DFT results

compound, symmetry, functional, result
LaIn2Sn, P4/mmm, MACE-MPA-0 (machine-learned potential), unit-cell volume 110.2 Å³; number of formula units Z 1
Hf₂RuNiBi₂, No. 122, optB88-vdW, unit-cell volume (24 atoms) 513.3 Å³; volume per atom 21.39 Å³
Fe6Si2N, I4/mmm, r²SCAN, unit-cell volume (Z = 2) 196.4 Å³; volume per atom 10.91 Å³
ZrGeSiO6, P2, rigid-ion Morse (force field), unit-cell volume (9 atoms) 170.7 Å³
Ni7OsO8, Fmm2, r2SCAN+U, unit-cell volume (Z = 8) 1208 Å³; volume per atom 9.440 Å³
AgTaO₃ (silver tantalate), No. 148, r²SCAN, "unit-cell volume (hexagonal axes, 30 atoms) 407.7 Å³"
Mn₂Rh₃Ge, No. 65, r²SCAN, unit-cell volume 333.8 Å³; number of atoms in the cell 24
Fe₂VO₄(AsO₄), No. 59, r2SCAN+U, unit-cell volume (Z = 2) 283.4 Å³
Ba3GeS5, Pnma, PBE+D3, unit-cell volume (36 atoms) 975.2 Å³
Ba₂CaAl₂As₄, No. 12, r2SCAN+rVV10, unit-cell volume (Z = 2) 480.6 Å³; volume per atom 26.70 Å³
LaAsO₄ (lanthanum arsenate), No. 141, PBE, unit-cell volume 369.4 Å³; number of formula units Z 4; volume per atom 15.39 Å³
Pt₃Cu₂Zn₃, No. 71, r²SCAN, unit-cell volume 217.5 Å³; number of formula units Z 2